Calculated properties

- FeGeSbO6 in No. 102: r2SCAN+U average volume per atom 10.5 Å³/atom